DFT (r2SCAN) gives triclinic BaCdP$_{2}$O$_{7}$ (P-1) an energy above the hull (EAH) of 0.0 meV/atom, a cohesive energy per atom of 5.30 eV atom⁻¹ and a ρ of 4.70 g/cc.